## LaRhTl (P-62m)
r2SCAN results
Fermi-level DOS projected onto La 5d orbitals (per eV per La atom): 0.73
Fermi-level DOS projected onto La 4f orbitals (per eV per La atom): 0.11
Fermi-level DOS projected onto Rh 4d orbitals (per eV per Rh atom): 0.49
Fermi-level DOS projected onto Tl 6s orbitals (per eV per Tl atom): 0.036
Fermi-level DOS projected onto Tl 6p orbitals (per eV per Tl atom): 0.71

## monoclinic Br₂H₃K₅ (C2/m)
r²SCAN+rVV10 results
cell volume per atom: 27.5 A^3/atom

## TlInCl2 (Fm-3m), (111) surface
r²SCAN+rVV10 results
surface energy γ: 0.28 J m⁻²

## orthorhombic AlK₂NaO₃ (Cmme), 300 K
r2SCAN results
lattice thermal conductivity along the a axis within a single 100 nm grain: 4.5 W m-1 K-1
phonon thermal conductivity in the b direction inside one 100 nm grain: 2.2 W m-1 K-1
phonon thermal conductivity in the c direction inside one 100 nm grain: 2.1 W m-1 K-1

## K3Tl2AgBr6 (C2/m)
r²SCAN+rVV10 results
electric field gradient (EFG) V_zz at thallium nuclei: 2.88 ×10²¹ V/m²
η of the EFG at Tl: 0.20
electric field gradient (EFG) V_zz at silver nuclei: -1.07 ×10²¹ V/m²
η of the EFG at Ag: 0.04

## Mn2Pd8Te (Immm)
r2SCAN results
Fermi-level DOS projected onto Mn 3d orbitals (per eV per Mn atom): 0.13
Fermi-level DOS projected onto Pd 4d orbitals (per eV per Pd atom): 0.26
Fermi-level DOS projected onto Te 5s orbitals (per eV per Te atom): 0.042
Fermi-level DOS projected onto Te 5p orbitals (per eV per Te atom): 0.55

## SrAg2CrF8 (P2/m)
r²SCAN+U results
mean Bader atomic volume of silver: 17.5 Å³
mean Bader atomic volume of strontium: 16.9 Å³
mean Bader atomic volume of chromium: 7.5 Å³
mean Bader atomic volume of fluorine: 13.6 Å³

## triclinic C₂₈H₈F₁₀S₄ (P-1)
r²SCAN+rVV10 results
stiffness matrix element C24: -1.2 GPa
stiffness matrix element C25: -1.6 GPa
stiffness matrix element C26: -0.1 GPa
stiffness matrix element C34: 11.8 GPa
stiffness matrix element C35: 15.9 GPa
stiffness matrix element C36: 2.3 GPa

## hexagonal Au₂CaIn (P6₃/mmc)
r2SCAN results
electric field gradient (EFG) V_zz at calcium nuclei: -0.91 ×10²¹ V/m²
η of the EFG at Ca: 0.00
absolute value of eQV_zz/h at the calcium nucleus: 0.899 MHz
max. NQR freq. (Ca): 0.193 MHz
electric field gradient (EFG) V_zz at indium nuclei: 17.9 ×10²¹ V/m²
η of the EFG at In: 0.00

## monoclinic PtSSe₃Ti (Pm), +1.5% equibiaxial strain in (100)
r²SCAN+D3(BJ) results
remark: without LO-TO splitting
highest Γ-point phonon frequency: 411 cm⁻¹

## orthorhombic Cs₂F₆V (Cmcm)
r²SCAN+U results
Weiss constant θ: 0.24 K

## monoclinic HgLiNaSe₂ (C2/m)
r²SCAN+rVV10 results
mean net atomic charge of Na from Bader analysis: 0.85 e
mean net atomic charge of Li from Bader analysis: 0.88 e
mean net atomic charge of Hg from Bader analysis: 0.36 e
mean net atomic charge of Se from Bader analysis: -1.05 e

## rhombohedral AlInS₃ (R3c), uniaxial [0001] strain of -4.5%
r2SCAN results
strain energy: 15.57 meV/atom
axial stress under uniaxial loading (tensile positive): -5.592 GPa

## monoclinic LuO₄Ru (P2₁/c)
r2SCAN results
Néel temperature: 254 K
mean-field ordering temperature: 523 K
Weiss constant θ: -622 K
magnon bandwidth: 110 meV
maximum spin wave speed c_max: 41 km/s
lowest spin-wave speed c_min: 13 km/s

## monoclinic N₂OZr₂ (C2/m), biaxially strained by +3% in the (100) plane, cell otherwise fixed
r2SCAN results
remark: doubtful
strain energy: 33.40 meV/atom

## orthorhombic Ag₂Sc₇Te₂ (Imm2)
r2SCAN results
intraband plasma frequency: 2.03 eV
root mean square (RMS) electron velocity on the Fermi surface: 2.18 ×10⁵ m/s
electrical resistivity times electron MFP: 29.6 ×10⁻¹⁶ Ω m²
lowest plasma frequency ω_p: 0.91 eV
ω_p,max: 3.24 eV
ρ × λ (best axis): 12.5 ×10⁻¹⁶ Ω m²

## CaSO4 (P6222), holes
r²SCAN + SOC results
Seebeck coefficient at 900 K and a carrier concentration of 1e+18 cm⁻³: 810 μV/K
Seebeck coefficient at 900 K and a carrier concentration of 1e+19 cm⁻³: 612 μV/K
Seebeck coefficient at 900 K and a carrier concentration of 1e+20 cm⁻³: 414 μV/K
Seebeck coefficient at 900 K and a carrier concentration of 1e+21 cm⁻³: 219 μV/K

## Y2Pt3GaGe4 (P-4m2)
r2SCAN results
Re ε_r at 633 nm wavelength: 2.8
imaginary relative permittivity (2nk) at 633 nm: 19

## cubic OS₃Zn₄ (P-43m)
r2SCAN results
frequency of the strongest IR mode: 280 cm⁻¹
infrared intensity I_IR of the strongest IR-active phonon: 2068 km/mol
total IR intensity: 3003 km/mol
highest polar LO phonon frequency: 437 cm⁻¹

## orthorhombic AlAs₅Ga₃In (Imm2)
r²SCAN+D4 results
calculated energy gap: 0.95 eV

## Ga4BiSb2Te (I-42m)
r²SCAN+rVV10 results
CIELAB lightness L*: 68
a* (CIELAB colour): -3
yellowness (b*): -5
CIELAB chroma: 6

## bixbyite In₂O₃ (Ia-3), (V_O + Ti_In) complex
HSE06 results
total magnetisation (charge state +3): 0 μ_B
total magnetisation (charge state +1): 0 μ_B

## orthorhombic Se₂TeY₂ (Immm)
r²SCAN+rVV10 results
stiffness matrix element C44: 10.7 GPa
stiffness matrix element C55: 36.0 GPa
stiffness matrix element C66: 24.1 GPa

## ZnAl2O4 spinel (Fd-3m)
r2SCAN results
specific heat capacity at 300 K: 0.651 J/g·K

## tetragonal Ag₃Se₄Si(001) slab (I-42m), terminated by half a layer of Ag over 2 Se
r²SCAN+rVV10 results
mean of the two principal surface stresses (tension positive): 0.2 N/m

## orthorhombic CaO₆Pt₃ (Cmmm)
HSE06 + SOC results
σ/τ (undoped, 600 K): 0.0013 ×10¹⁸ per Ω m s
σ/τ (undoped, 900 K): 0.054 ×10¹⁸ per Ω m s

## rhombohedral Pd₂SnSr (R-3m)
r2SCAN results
Fermi-level DOS projected onto Sr 4d orbitals (per eV per Sr atom): 0.32
Fermi-level DOS projected onto Pd 4d orbitals (per eV per Pd atom): 0.27
Fermi-level DOS projected onto Sn 5s orbitals (per eV per Sn atom): 0.036
Fermi-level DOS projected onto Sn 5p orbitals (per eV per Sn atom): 0.80

## monoclinic Ag₂Ga₂GeO₆ (C2/m), pressure: 3 GPa
HSE06 results
wavenumber of the lowest-lying optical phonon at the Brillouin zone centre (negative if imaginary): 61.71 cm⁻¹

## monoclinic CrO₁₂Pu₃Tl₂ (C2/m)
r2SCAN results
valence-band hole effective mass at an angle of 11° to c: 1.5 m₀
m_h* (11° from a*): 7.3 m₀
m*_h,b: 9.4 m₀

## tetragonal HfN₂STi (I4mm), -1% equibiaxial strain in (001)
PBEsol results
calculated energy gap: 0.63 eV

## orthorhombic Al₄CuEu₂Pt (Amm2)
SevenNet-l3i5 (machine-learned potential) results
Voigt–Reuss–Hill shear modulus: 22.79 GPa
E_VRH: 60.37 GPa
Poisson's ratio (Voigt–Reuss–Hill average): 0.325
isotropic aggregate V_P: 3.610 km/s
aggregate shear-wave velocity V_S: 1.839 km/s
θ_D from the mean sound velocity: 223.6 K

## orthorhombic GaGe₂InTe (Imma)
r²SCAN+rVV10 results
compression modulus: 52 GPa